Calculated properties

LiBeGeO3 in P-1
functional: HSE
cell volume: 131.9 Å³
number of atoms in the cell: 12

monoclinic Hg2S2SeTeZn2 in Pm, no. 6
functional: Stillinger-Weber (force field)
cell volume: 202.6 Å³
number of formula units Z: 1
volume per atom: 25.33 Å³

tetragonal AgCu in I41/amd, no. 141
functional: LDA
cell volume: 109.0 Å³
number of atoms in the cell: 8

tetragonal AuBiSn in I4mm, no. 107
functional: rev-vdW-DF2
cell volume: 151.3 Å³
number of atoms in the cell: 6

Li4MnWO6 in C2
functional: r²SCAN+U
cell volume (Z = 2): 226.1 Å³

MgO in Fm-3m
functional: HSE
cell volume (8 atoms): 74.16 Å³

tetragonal AlGaMgTe4 in I-4, no. 82
functional: r²SCAN
cell volume (Z = 2): 460.2 Å³

L-antimony(III) oxide fluoride
functional: r²SCAN
cell volume: 202.8 Å³
number of atoms in the cell: 12

tetragonal PPt8Sc2 in P4/mmm, no. 123
functional: MACE-MPA-0 (machine-learned potential)
cell volume: 175.5 Å³
number of formula units Z: 1

cubic GeMn2Ta in Fm-3m, no. 225
functional: r²SCAN
cell volume: 231.6 Å³
number of atoms in the cell: 16

orthorhombic BiBrFe in Pmn21, no. 31
functional: GGA-PBEsol
cell volume (Z = 2): 132.8 Å³
volume per atom: 22.13 Å³

orthorhombic Al6CaPd2Sr in Amm2, no. 38
functional: r²SCAN
cell volume: 405.6 Å³
number of formula units Z: 2

dhcp copper
functional: PBEsol+D3(BJ)
cell volume: 43.39 Å³
number of atoms in the cell: 4

rhombohedral nickel(II) stannate in R-3, no. 148
functional: r²SCAN+U
cell volume (hexagonal axes): 334.8 Å³
number of formula units Z: 6

orthorhombic AgLi2TaTe4 in I222, no. 23
functional: r²SCAN+rVV10
cell volume (16 atoms): 473.8 Å³
volume per atom: 29.61 Å³

cubic caesium arsenide in Fm-3m, no. 225
functional: r²SCAN
cell volume: 693.0 Å³
number of atoms in the cell: 16

Pr2CoAl4Si2 in I4/mmm
functional: r²SCAN
cell volume (Z = 2): 346.0 Å³
volume per atom: 19.22 Å³

C6H4Ag2N4 in P21/c
functional: r²SCAN+rVV10
cell volume: 346.6 Å³
number of atoms in the cell: 32
volume per atom: 10.83 Å³

monoclinic BiBr6Rh in C2, no. 5
functional: LDA
cell volume: 456.8 Å³
number of formula units Z: 2

TiMo2Co in Imm2
functional: r²SCAN
cell volume (Z = 2): 116.6 Å³

L12 AgAu3
functional: WC
cell volume: 68.81 Å³
number of atoms in the cell: 4

tetragonal Pt6SbTa in P4/mmm, no. 123
functional: MACE-MPA-0 (machine-learned potential)
cell volume (8 atoms): 133.7 Å³

NbTa2O6 in P-3m1
functional: GGA-PBE
cell volume (Z = 1): 93.44 Å³

La2Au3Si in Pmm2
functional: GGA-PBEsol
cell volume (6 atoms): 137.0 Å³